DFT results

Formula	Space group	Theory	Remark	Result
LaHf4Zn8	I4/mmm	r2SCAN	the magnetic order is undecided	total magnetic moment 1.99 μB per formula unit
Na2PbHg3Cl12	C2/m	r2SCAN	-	magnetic moment 0.00 μB per formula unit
Li4Pd3Ga	Immm	r2SCAN	-	magnetic moment per formula unit 0.00 μB
normal spinel ZnFe2O4	-	PBEsol	not the ground state; doubtful	total magnetic moment 7.55 μB per formula unit
Pa3Ru6Ga5	Immm	r2SCAN	the magnetic order is undecided	magnetic moment per formula unit 0.66 μB
La2AcTaNb2O12	Cmc21	r2SCAN	-	magnetic moment 0.00 μB per formula unit
Fe6Pd5Ni	Immm	mBEEF	-	total magnetic moment per formula unit 20.97 μB
La2AsSe	P4/mmm	r2SCAN+rVV10	-	total spin moment per formula unit 0.00 μB